First-principles data

Compound; Space group; Method; Result
MnFeIr4Ga2; P4/mmm, #123; r2SCAN meta-GGA; "number of electrons in occupied 3d states per Mn atom 5.5; normalized first moment of the occupied Mn 3d projected density of states about E_F -2.77 eV; number of electrons in occupied 3d states per Fe atom 6.4; normalized first moment of the occupied Fe 3d projected density of states about E_F -4.19 eV; number of electrons in occupied 5d states per Ir atom 8.1; normalized first moment of the occupied Ir 5d projected density of states about E_F -3.25 eV"
Ti6ZnTe2; P-62m; r2SCAN meta-GGA; "number of electrons in occupied 3d states per Ti atom 3.1; normalized first moment of the occupied Ti 3d projected density of states about E_F -1.56 eV; number of electrons in occupied 3d states per Zn atom 9.9; normalized first moment of the occupied Zn 3d projected density of states about E_F -7.51 eV; number of electrons in occupied 5s states per Te atom 1.6; normalized first moment of the occupied Te 5s projected density of states about E_F -13.45 eV"
CaLa3Sn12; P4/mmm, #123; r2SCAN meta-GGA; "number of electrons in occupied 5d states per La atom 2.4; normalized first moment of the occupied La 5d projected density of states about E_F -2.97 eV; number of electrons in occupied 4f states per La atom 0.2; normalized first moment of the occupied La 4f projected density of states about E_F -1.24 eV; number of electrons in occupied 5s states per Sn atom 1.5; normalized first moment of the occupied Sn 5s projected density of states about E_F -7.06 eV"
UFe2Si2; I4/mmm, #139; r2SCAN meta-GGA; "number of electrons in occupied 3p states per Si atom 2.9; normalized first moment of the occupied Si 3p projected density of states about E_F -3.34 eV"
Ti3NbZn4; Pmmm; r2SCAN meta-GGA; "number of electrons in occupied 3d states per Ti atom 3.2; normalized first moment of the occupied Ti 3d projected density of states about E_F -1.55 eV; number of electrons in occupied 4d states per Nb atom 4.9; normalized first moment of the occupied Nb 4d projected density of states about E_F -2.07 eV; number of electrons in occupied 3d states per Zn atom 9.9; normalized first moment of the occupied Zn 3d projected density of states about E_F -7.48 eV"
Zr4Co3Ru; Pmmm, #47; r2SCAN meta-GGA; "number of electrons in occupied 4d states per Zr atom 3.1; normalized first moment of the occupied Zr 4d projected density of states about E_F -2.47 eV; number of electrons in occupied 3d states per Co atom 7.8; normalized first moment of the occupied Co 3d projected density of states about E_F -2.41 eV; number of electrons in occupied 4d states per Ru atom 7.4; normalized first moment of the occupied Ru 4d projected density of states about E_F -2.71 eV"
PtGe3P2; P1; r2SCAN meta-GGA; "number of electrons in occupied 5d states per Pt atom 8.8; DOS-weighted average of E − E_VBM over occupied Pt 5d states -4.30 eV; number of electrons in occupied 4s states per Ge atom 1.4; DOS-weighted average of E − E_VBM over occupied Ge 4s states -8.85 eV; number of electrons in occupied 4p states per Ge atom 2.6; DOS-weighted average of E − E_VBM over occupied Ge 4p states -4.08 eV"
HfTi2InN; P4/mmm; r2SCAN meta-GGA; "number of electrons in occupied 5d states per Hf atom 3.0; normalized first moment of the occupied Hf 5d projected density of states about E_F -2.65 eV; number of electrons in occupied 3d states per Ti atom 2.8; normalized first moment of the occupied Ti 3d projected density of states about E_F -2.00 eV; number of electrons in occupied 5s states per In atom 1.1; normalized first moment of the occupied In 5s projected density of states about E_F -6.91 eV"
Ag9In2Sn; P4/mmm; r2SCAN meta-GGA; "number of electrons in occupied 4d states per Ag atom 9.8; normalized first moment of the occupied Ag 4d projected density of states about E_F -5.08 eV; number of electrons in occupied 5s states per In atom 1.4; normalized first moment of the occupied In 5s projected density of states about E_F -5.96 eV; number of electrons in occupied 5p states per In atom 2.5; normalized first moment of the occupied In 5p projected density of states about E_F -3.36 eV"
FrZnCmTe3; Cmcm, #63; r2SCAN+rVV10; "number of electrons in occupied 3d states per Zn atom 10; DOS-weighted average of E − E_VBM over occupied Zn 3d states -6.85 eV; Cm 6d PDOS per atom integrated over occupied states 2.0; Cm 5f PDOS per atom integrated over occupied states 7.2; centre of the filled Cm 5f band with respect to the valence band maximum -3.11 eV; number of electrons in occupied 5s states per Te atom 1.8"
RuRhIn2; P4/mmm, #123; r2SCAN meta-GGA; "number of electrons in occupied 5p states per In atom 2.0; normalized first moment of the occupied In 5p projected density of states about E_F -3.74 eV"
CaCdUF8; I-4m2, #119; r2SCAN+U; "number of electrons in occupied 2p states per F atom 5.6; DOS-weighted average of E − E_VBM over occupied F 2p states -4.46 eV"